Formula & Space group & Method & N(E_F) including spin-orbit coupling [per eV per atom] \\
\hline
Au2Ag2Mg3 & C2/m & r2SCAN meta-GGA & 0.28 \\